Computed values

| Crystal | Symmetry | Method | Result |
|---|---|---|---|
| AsGaN2 | P3m1, trigonal | MACE-MPA-0 (machine-learned potential) | unit cell volume 62.52 Å³; number of formula units Z 1 |
| chromium iron boride (CrFeB4) | P-6m2, hexagonal | DFT (PBEsol) | cell volume 46.19 Å³; number of formula units Z 1; volume per atom 7.698 Å³ |